Computed values

## spinel CdRh₂O₄, at a temperature of 300 K
DFT (r2SCAN) results
lattice thermal conductivity: 25 W/(m K)
isotopically pure lattice thermal conductivity: 26 W/(m K)
lattice thermal conductivity in 100 nm grains: 12 W/(m K)
lattice thermal diffusivity: 9.9 mm²/s
isochoric heat capacity: 2.56 MJ/(m³ K)
heat capacity weighted anharmonic linewidth percent of frequency: 0.50

## La₂O₂Te (lanthanum oxytelluride) in P6₃/mmc, at a temperature of 600 K
DFT (r2SCAN) results
lattice thermal conductivity (a): 3.5 W/(m K)
lattice thermal conductivity (b): 3.5 W/(m K)
lattice thermal conductivity (c): 3.6 W/(m K)

## InGeTe₃ in R3̄, at a temperature of 600 K
r2SCAN+rVV10 results
lattice thermal conductivity: 0.88 W/(m K)
isotopically pure lattice thermal conductivity: 0.89 W/(m K)
lattice thermal conductivity in 100 nm grains: 0.72 W/(m K)
lattice thermal diffusivity: 0.69 mm²/s
isochoric heat capacity: 1.29 MJ/(m³ K)
heat capacity weighted anharmonic linewidth percent of frequency: 6.0

## CoAsS (cobalt sulfarsenide) in Pca2₁, at a temperature of 600 K
DFT (r2SCAN) results
lattice thermal conductivity (a): 14 W/(m K)
lattice thermal conductivity (b): 12 W/(m K)
lattice thermal conductivity (c): 15 W/(m K)

## K₂Sn₂Se₅ in C2/c, at a temperature of 300 K
r2SCAN+rVV10 results
lattice thermal conductivity: 0.65 W/(m K)
isotopically pure lattice thermal conductivity: 0.65 W/(m K)
lattice thermal conductivity in 100 nm grains: 0.54 W/(m K)
lattice thermal diffusivity: 0.48 mm²/s
isochoric heat capacity: 1.35 MJ/(m³ K)
heat capacity weighted anharmonic linewidth percent of frequency: 4.1

## Na₃LiWO₅ in P1̄, at a temperature of 300 K
DFT (r2SCAN) results
lattice thermal conductivity (a): 2.8 W/(m K)
lattice thermal conductivity (b): 2.6 W/(m K)
lattice thermal conductivity (c): 2.1 W/(m K)

## YF₃ (yttrium fluoride) in Cmcm, at a temperature of 300 K
DFT (r2SCAN) results
lattice thermal conductivity (a): 6.5 W/(m K)
lattice thermal conductivity (b): 5.2 W/(m K)
lattice thermal conductivity (c): 6.6 W/(m K)

## GeO (germanium monoxide) in P2₁2₁2₁, at a temperature of 300 K
DFT (r2SCAN) results
lattice thermal conductivity: 2.6 W/(m K)
isotopically pure lattice thermal conductivity: 2.7 W/(m K)
lattice thermal conductivity in 100 nm grains: 2.0 W/(m K)
lattice thermal diffusivity: 1.2 mm²/s
isochoric heat capacity: 2.22 MJ/(m³ K)
heat capacity weighted anharmonic linewidth percent of frequency: 2.8

## NiMnFeS₃ in P2₁/m, at a temperature of 300 K
r2SCAN+rVV10 results
remark: metallic, and in good metals electrons carry most of the heat; the lattice part leaves out scattering by electrons, so may be too high
lattice thermal conductivity: 3.4 W/(m K)
isotopically pure lattice thermal conductivity: 3.4 W/(m K)
lattice thermal conductivity in 100 nm grains: 2.3 W/(m K)
lattice thermal diffusivity: 1.6 mm²/s
isochoric heat capacity: 2.17 MJ/(m³ K)
heat capacity weighted anharmonic linewidth percent of frequency: 3.4

## orthorhombic sodium manganese dioxide, at a temperature of 300 K
r2SCAN+U results
lattice thermal conductivity: 12 W/(m K)
isotopically pure lattice thermal conductivity: 12 W/(m K)
lattice thermal conductivity in 100 nm grains: 8.8 W/(m K)
lattice thermal diffusivity: 4.0 mm²/s
isochoric heat capacity: 3.04 MJ/(m³ K)
heat capacity weighted anharmonic linewidth percent of frequency: 2.4

## BaAgAs in P6₃/mmc, at a temperature of 300 K
r2SCAN+rVV10 results
lattice thermal conductivity: 3.4 W/(m K)
isotopically pure lattice thermal conductivity: 3.4 W/(m K)
lattice thermal conductivity in 100 nm grains: 2.4 W/(m K)
lattice thermal diffusivity: 2.3 mm²/s
isochoric heat capacity: 1.48 MJ/(m³ K)
heat capacity weighted anharmonic linewidth percent of frequency: 2.0

## AgZn₂InS₄ in I4̄2m, at a temperature of 300 K
DFT (r2SCAN) results
lattice thermal conductivity: 3.6 W/(m K)
isotopically pure lattice thermal conductivity: 3.6 W/(m K)
lattice thermal conductivity in 100 nm grains: 2.2 W/(m K)
lattice thermal diffusivity: 2.1 mm²/s
isochoric heat capacity: 1.73 MJ/(m³ K)
heat capacity weighted anharmonic linewidth percent of frequency: 1.4

## K₂Mg₂Si₂O₇ in P3̄1m, at a temperature of 600 K
DFT (r2SCAN) results
lattice thermal conductivity (a): 3.2 W/(m K)
lattice thermal conductivity (b): 3.2 W/(m K)
lattice thermal conductivity (c): 4.9 W/(m K)

## BaZnOS in Cmcm, at 300 K
DFT (r2SCAN) results
lattice thermal conductivity (a): 3.3 W/(m K)
lattice thermal conductivity (b): 2.5 W/(m K)
lattice thermal conductivity (c): 4.1 W/(m K)

## YRhTeO₆ in P3̄1c, at a temperature of 600 K
DFT (r2SCAN) results
lattice thermal conductivity (a): 7.5 W/(m K)
lattice thermal conductivity (b): 7.5 W/(m K)
lattice thermal conductivity (c): 4.6 W/(m K)

## Sr₅CaSe₆ in C2/m, at a temperature of 600 K
r2SCAN+rVV10 results
lattice thermal conductivity (a): 4.2 W/(m K)
lattice thermal conductivity (b): 4.0 W/(m K)
lattice thermal conductivity (c): 4.2 W/(m K)

## AgCu₂MnS₄ in I4̄2m, at a temperature of 300 K
DFT (r2SCAN) results
remark: metallic, and in good metals electrons carry most of the heat; the lattice part leaves out scattering by electrons, so may be too high
lattice thermal conductivity (a): 1.7 W/(m K)
lattice thermal conductivity (b): 1.7 W/(m K)
lattice thermal conductivity (c): 1.1 W/(m K)

## melilite-type Ho₂Be₂SiO₇, at a temperature of 600 K
DFT (r2SCAN) results
lattice thermal conductivity (a): 3.8 W/(m K)
lattice thermal conductivity (b): 3.8 W/(m K)
lattice thermal conductivity (c): 4.0 W/(m K)

## SmBi₂O₄Br in P4/mmm, at a temperature of 600 K
DFT (r2SCAN) results
lattice thermal conductivity: 3.2 W/(m K)
isotopically pure lattice thermal conductivity: 3.2 W/(m K)
lattice thermal conductivity in 100 nm grains: 2.6 W/(m K)
lattice thermal diffusivity: 1.4 mm²/s
isochoric heat capacity: 2.23 MJ/(m³ K)
heat capacity weighted anharmonic linewidth percent of frequency: 6.5

## Na₂TeO₃ (sodium tellurite) in P2₁/c, at a temperature of 300 K
DFT (r2SCAN) results
lattice thermal conductivity (a): 1.8 W/(m K)
lattice thermal conductivity (b): 1.8 W/(m K)
lattice thermal conductivity (c): 1.9 W/(m K)

## CrSbSe₄ in C2/m, at a temperature of 600 K
r2SCAN+rVV10 results
remark: metallic, and in good metals electrons carry most of the heat; the lattice part leaves out scattering by electrons, so may be too high
lattice thermal conductivity: 5.5 W/(m K)
isotopically pure lattice thermal conductivity: 5.5 W/(m K)
lattice thermal conductivity in 100 nm grains: 3.7 W/(m K)
lattice thermal diffusivity: 3.2 mm²/s
isochoric heat capacity: 1.71 MJ/(m³ K)
heat capacity weighted anharmonic linewidth percent of frequency: 1.8

## Ba₃MgSi₂O₈ in P3̄, at a temperature of 300 K
DFT (r2SCAN) results
lattice thermal conductivity: 1.0 W/(m K)
isotopically pure lattice thermal conductivity: 1.0 W/(m K)
lattice thermal conductivity in 100 nm grains: 1.0 W/(m K)
lattice thermal diffusivity: 0.47 mm²/s
isochoric heat capacity: 2.18 MJ/(m³ K)

## massicot (lead(II) oxide), at a temperature of 300 K
r2SCAN+rVV10 results
lattice thermal conductivity: 3.9 W/(m K)
isotopically pure lattice thermal conductivity: 3.9 W/(m K)
lattice thermal conductivity in 100 nm grains: 2.9 W/(m K)
lattice thermal diffusivity: 2.1 mm²/s
isochoric heat capacity: 1.91 MJ/(m³ K)
heat capacity weighted anharmonic linewidth percent of frequency: 3.9
experiment: PbO (phase not stated): thermal conductivity 2.77 W/(m K) (ceramic, 311 K, bulk density 7.98 g/cm3, not fully dense)

## K₃Cu₂O₄ in Cmcm, at a temperature of 600 K
DFT (r2SCAN) results
lattice thermal conductivity (a): 1.3 W/(m K)
lattice thermal conductivity (b): 0.84 W/(m K)
lattice thermal conductivity (c): 2.1 W/(m K)

## Li₃LaAs₂ in P3̄m1, at a temperature of 600 K
DFT (r2SCAN) results
lattice thermal conductivity (a): 1.7 W/(m K)
lattice thermal conductivity (b): 1.7 W/(m K)
lattice thermal conductivity (c): 1.5 W/(m K)

## Cs₄KLiGa₂F₁₂ in R3̄m, at a temperature of 300 K
DFT (r2SCAN) results
lattice thermal conductivity: 0.80 W/(m K)
isotopically pure lattice thermal conductivity: 0.80 W/(m K)
lattice thermal conductivity in 100 nm grains: 0.72 W/(m K)
lattice thermal diffusivity: 0.39 mm²/s
isochoric heat capacity: 2.08 MJ/(m³ K)
heat capacity weighted anharmonic linewidth percent of frequency: 6.9

## ErBi₂O₄Br in P4/mmm, at a temperature of 300 K
DFT (r2SCAN) results
lattice thermal conductivity (a): 9.2 W/(m K)
lattice thermal conductivity (b): 9.2 W/(m K)
lattice thermal conductivity (c): 1.4 W/(m K)

## magnesium metagermanate ilmenite, at a temperature of 600 K
DFT (r2SCAN) results
lattice thermal conductivity (a): 8.3 W/(m K)
lattice thermal conductivity (b): 8.3 W/(m K)
lattice thermal conductivity (c): 6.6 W/(m K)

## CoB (cobalt monoboride) in Pnma, at a temperature of 600 K
DFT (r2SCAN) results
lattice thermal conductivity (a): 9.3 W/(m K)
lattice thermal conductivity (b): 16 W/(m K)
lattice thermal conductivity (c): 19 W/(m K)

## Ca₄NF₅ in Immm, at a temperature of 300 K
DFT (r2SCAN) results
lattice thermal conductivity (a): 6.9 W/(m K)
lattice thermal conductivity (b): 3.8 W/(m K)
lattice thermal conductivity (c): 3.1 W/(m K)

## niobium trisulfide-HP, at a temperature of 300 K
r2SCAN+rVV10 results
remark: metallic, and in good metals electrons carry most of the heat; the lattice part leaves out scattering by electrons, so may be too high
lattice thermal conductivity (a): 1.8 W/(m K)
lattice thermal conductivity (b): 18 W/(m K)
lattice thermal conductivity (c): 3.2 W/(m K)

## InMoO₄ in Cmmm, at a temperature of 300 K
r2SCAN+U results
lattice thermal conductivity (a): 14 W/(m K)
lattice thermal conductivity (b): 9.4 W/(m K)
lattice thermal conductivity (c): 28 W/(m K)